First-principles data

Calculations on Sc5Co2In4 [Pbam] with PBEsol yield a cell volume (22 atoms) of 418.7 Å³ and a volume per atom of 19.03 Å³. With r2SCAN+rVV10, we obtain for InGaO$_2$ [Amm2, No. 38] a cell volume of 465.0 Å³ and a number of formula units Z of 8.